Calculated properties

With r2SCAN+U, we obtain for Fe3Al2B3O12 (Ia-3d, No. 230) a magnetic moment of 0.00 μB per formula unit.
With r2SCAN meta-GGA, we obtain for Ti3RuPt2Fe3Al3 (Imm2, No. 44) (remark: doubtful; another spin order may be lower) a magnetic moment of 0.88 μB per formula unit.
Calculations on Ti2VWMn4 (R-3m, No. 166) with DFT (PBEsol) yield a magnetic moment of 0.38 μB per formula unit.
With r2SCAN meta-GGA, we obtain for YMgCo2Ni2 (Imm2, No. 44) a magnetic moment of 3.39 μB per formula unit.
Calculations on Rb3CuTiS4 (C2221, No. 20) with HSE06 hybrid DFT yield a magnetic moment of 0.00 μB per formula unit.
Calculations on AcTe2S (Cmcm, No. 63) with optB86b-vdW yield a magnetic moment of 0.00 μB per formula unit.
Calculations on Rb4Sc3Sb3Se8 (P-3m1, No. 164) with r2SCAN+rVV10 yield a magnetic moment of 0.00 μB per formula unit.
Calculations on Mn3PtNi2 (Pmma) with rev-vdW-DF2 (remark: another spin order may be lower) yield a magnetic moment of 12.79 μB per formula unit.